First-principles data

r²SCAN+rVV10 predicts that Tl2SrI8 [C2/m] has a field gradient Vzz (Tl) of -11.6 ×10²¹ V/m², a field gradient's asymmetry (Tl) of 0.40, a field gradient Vzz (Sr) of -0.76 ×10²¹ V/m², a field gradient's asymmetry (Sr) of 0.77, a quadrupole coupling size (Sr) of 5.62 MHz and a highest NQR line (Sr) of 0.891 MHz.
r²SCAN gives Zn6AgPd5 [Cmmm] a field gradient Vzz (Ag) of 6.77 ×10²¹ V/m² and a field gradient's asymmetry (Ag) of 0.08.